* cubic Rb2CuFeCl6 (Fm-3m, no. 225): r2SCAN+SOC m_orb(Cu) for M ∥ c 0.007 Bohr magnetons, orbital moment per Cu atom (M ∥ a) 0.001 Bohr magnetons
* Hf4Mn7Ge6 (Im-3m): r2SCAN+SOC orbital moment per Hf atom (M ∥ a) -0.009 Bohr magnetons
* Fe3NiAl4 (P2/m): r2SCAN+SOC μ_orb of Ni (spins ∥ b) 0.006 Bohr magnetons